Simulation summary

crystal & symmetry & functional & result & experiment \\
\hline
La3Mg2 & I4/mmm, #139 & r²SCAN & energy above hull (E_hull) 11 meV per atom; atomisation energy per atom 3.14 eV/atom; electronic density of states at the Fermi level N(EF) 0.93 per eV per atom; Sommerfeld constant without mass enhancement 11.00 mJ/(mol K²); mass density 4.68 g/cm^3 & - \\
VCrMnSi & F-43m, #216 & r²SCAN & energy above hull (E_hull) 16 meV per atom; atomisation energy per atom 4.37 eV/atom; electronic density of states at the Fermi level N(EF) 0.53 per eV per atom; Sommerfeld constant without mass enhancement 5.00 mJ/(mol K²); mass density 6.57 g/cm^3 & - \\
ScAl2Ge & I4/mmm, #139 & r²SCAN & energy above hull (E_hull) 44 meV per atom; atomisation energy per atom 4.21 eV/atom; electronic density of states at the Fermi level N(EF) 0.26 per eV per atom; Sommerfeld constant without mass enhancement 2.48 mJ/(mol K²); mass density 4.11 g/cm^3 & - \\
Rh8GeSb2 & Immm, #71 & r²SCAN & energy above hull (E_hull) 67 meV per atom; atomisation energy per atom 5.04 eV/atom; electronic density of states at the Fermi level N(EF) 0.35 per eV per atom; Sommerfeld constant without mass enhancement 9.1 mJ/(mol K²); mass density 11.05 g/cm^3; heat of formation with spin-orbit effects included -0.260 eV/atom & - \\
Ni3AuAl2 & P4/mmm, #123 & r²SCAN & energy above hull (E_hull) 45 meV per atom; atomisation energy per atom 4.53 eV/atom; electronic density of states at the Fermi level N(EF) 0.48 per eV per atom; Sommerfeld constant without mass enhancement 6.78 mJ/(mol K²); mass density 9.50 g/cm^3; heat of formation with spin-orbit effects included -0.445 eV/atom & - \\
Sc4SnSe3 & I4/mmm & r²SCAN & energy above hull (E_hull) 50 meV per atom; atomisation energy per atom 4.90 eV/atom; electronic density of states at the Fermi level N(EF) 0.44 per eV per atom; Sommerfeld constant without mass enhancement 8.24 mJ/(mol K²); mass density 5.11 g/cm^3; heat of formation with spin-orbit effects included -1.529 eV/atom & - \\
Cu3GeF8 & C222, #21 & r2SCAN+U & energy above hull (E_hull) 116 meV per atom; electronic density of states at the Fermi level N(EF) 0.45 per eV per atom; Sommerfeld constant without mass enhancement 12.7 mJ/(mol K²); mass density 4.19 g/cm^3 & - \\
Ba5Sr3 & Pmm2 & r²SCAN & energy above hull (E_hull) 0.0 meV per atom; atomisation energy per atom 2.00 eV/atom; electronic density of states at the Fermi level N(EF) 0.42 per eV per atom; Sommerfeld constant without mass enhancement 7.92 mJ/(mol K²); mass density 3.14 g/cm^3 & - \\
Yb5Ni4Sn10 & P4/mbm, #127 & r²SCAN & energy above hull (E_hull) 0.0 meV per atom; atomisation energy per atom 3.75 eV/atom; electronic density of states at the Fermi level N(EF) 0.74 per eV per atom; Sommerfeld constant without mass enhancement 33.1 mJ/(mol K²); mass density 8.96 g/cm^3; heat of formation with spin-orbit effects included -0.529 eV/atom & - \\
La2Ag6In & P-3m1, #164 & r²SCAN & energy above hull (E_hull) 55 meV per atom; atomisation energy per atom 3.32 eV/atom; electronic density of states at the Fermi level N(EF) 0.50 per eV per atom; Sommerfeld constant without mass enhancement 10.62 mJ/(mol K²); mass density 8.46 g/cm^3 & - \\
As4Te3 & R-3m & r2SCAN+rVV10 & energy above hull (E_hull) 42 meV per atom; atomisation energy per atom 2.78 eV/atom; electronic density of states at the Fermi level N(EF) 0.05 per eV per atom; Sommerfeld constant without mass enhancement 0.91 mJ/(mol K²); mass density 6.22 g/cm^3; heat of formation with spin-orbit effects included 0.040 eV/atom & - \\
Ti & P63/mmc, #194 & r²SCAN & energy above hull (E_hull) 68 meV per atom; atomisation energy per atom 4.62 eV/atom; electronic density of states at the Fermi level N(EF) 1.21 per eV per atom; Sommerfeld constant without mass enhancement 2.85 mJ/(mol K²); mass density 4.56 g/cm^3 & Ti (hcp, P63/mmc): cohesive energy = 468.92 kJ/mol, Sommerfeld coefficient = 3.32 mJ/(mol K²); Ti (phase not stated): density = 4.51 g/cm³ (one of several solid forms) \\
BaPdPt2In4 & R-3m, #166 & r²SCAN & energy above hull (E_hull) 75 meV per atom; atomisation energy per atom 4.03 eV/atom; electronic density of states at the Fermi level N(EF) 0.32 per eV per atom; Sommerfeld constant without mass enhancement 6.16 mJ/(mol K²); mass density 9.70 g/cm^3; heat of formation with spin-orbit effects included -0.625 eV/atom & - \\
Y4SiSe3 & Cmmm & r²SCAN & energy above hull (E_hull) 3 meV per atom; atomisation energy per atom 5.42 eV/atom; electronic density of states at the Fermi level N(EF) 0.34 per eV per atom; Sommerfeld constant without mass enhancement 6.48 mJ/(mol K²); mass density 5.28 g/cm^3 & - \\
Zr5Co2Au & I4/mcm & r²SCAN & energy above hull (E_hull) 68 meV per atom; atomisation energy per atom 5.44 eV/atom; electronic density of states at the Fermi level N(EF) 0.68 per eV per atom; Sommerfeld constant without mass enhancement 12.88 mJ/(mol K²); mass density 8.43 g/cm^3; heat of formation with spin-orbit effects included -0.295 eV/atom & - \\
Sr11Zn4In9 & Cmmm & r²SCAN & energy above hull (E_hull) 49 meV per atom; atomisation energy per atom 2.40 eV/atom; electronic density of states at the Fermi level N(EF) 0.48 per eV per atom; Sommerfeld constant without mass enhancement 27.4 mJ/(mol K²); mass density 5.08 g/cm^3 & - \\
CaZr4Pd5 & P4/mmm, #123 & r²SCAN & energy above hull (E_hull) 61 meV per atom; atomisation energy per atom 5.16 eV/atom; electronic density of states at the Fermi level N(EF) 0.77 per eV per atom; Sommerfeld constant without mass enhancement 18.0 mJ/(mol K²); mass density 7.98 g/cm^3 & - \\
Ag6InGa2 & P-1, #2 & r²SCAN & energy above hull (E_hull) 43 meV per atom; atomisation energy per atom 2.80 eV/atom; electronic density of states at the Fermi level N(EF) 0.22 per eV per atom; Sommerfeld constant without mass enhancement 4.77 mJ/(mol K²); mass density 9.29 g/cm^3 & - \\
VPd6Au & P4/mmm, #123 & r²SCAN & energy above hull (E_hull) 0.0 meV per atom; atomisation energy per atom 4.29 eV/atom; electronic density of states at the Fermi level N(EF) 0.99 per eV per atom; Sommerfeld constant without mass enhancement 18.64 mJ/(mol K²); mass density 12.28 g/cm^3; heat of formation with spin-orbit effects included -0.205 eV/atom & - \\
Sr2Pd4InSb3 & P-4m2 & r²SCAN & energy above hull (E_hull) 5 meV per atom; atomisation energy per atom 3.83 eV/atom; electronic density of states at the Fermi level N(EF) 0.52 per eV per atom; Sommerfeld constant without mass enhancement 12.2 mJ/(mol K²); mass density 7.74 g/cm^3; heat of formation with spin-orbit effects included -0.823 eV/atom & - \\
Zr2Ti & Cmcm, #63 & r²SCAN & energy above hull (E_hull) 48 meV per atom; atomisation energy per atom 5.31 eV/atom; electronic density of states at the Fermi level N(EF) 0.91 per eV per atom; Sommerfeld constant without mass enhancement 6.42 mJ/(mol K²); mass density 5.93 g/cm^3 & - \\
Sc2TaCo5B2 & P4/mbm & r²SCAN & energy above hull (E_hull) 27 meV per atom; atomisation energy per atom 5.63 eV/atom; electronic density of states at the Fermi level N(EF) 0.30 per eV per atom; Sommerfeld constant without mass enhancement 7.1 mJ/(mol K²); mass density 8.31 g/cm^3; heat of formation with spin-orbit effects included -0.427 eV/atom & - \\
Sc2TaMn5B2 & P4/mbm, #127 & r²SCAN & energy above hull (E_hull) 132 meV per atom; atomisation energy per atom 4.71 eV/atom; electronic density of states at the Fermi level N(EF) 0.46 per eV per atom; Sommerfeld constant without mass enhancement 10.9 mJ/(mol K²); mass density 7.22 g/cm^3; heat of formation with spin-orbit effects included -0.257 eV/atom & - \\
TiTaBi & P4/nmm, #129 & r2SCAN+rVV10 & energy above hull (E_hull) 51 meV per atom; atomisation energy per atom 5.39 eV/atom; electronic density of states at the Fermi level N(EF) 0.81 per eV per atom; Sommerfeld constant without mass enhancement 5.73 mJ/(mol K²); mass density 11.03 g/cm^3; heat of formation with spin-orbit effects included -0.111 eV/atom & - \\